## Sn2C3Si3 [P3m1]
DFT (LDA) results
volume of the unit cell: 130.7 Å³
number of formula units Z: 1

## Zr2MnCu [P4/mmm]
DFT (r2SCAN) results
unit-cell volume: 66.73 Å³
number of formula units Z: 1

## FeCo2CSn [P4/mmm]
DFT (PBE) results
volume of the unit cell: 57.41 Å³
number of formula units Z: 1
volume per atom: 11.48 Å³

## La3Tl3SeS2Te3 [Cm]
DFT (PBEsol) results
volume of the conventional unit cell (Z = 2): 778.7 Å³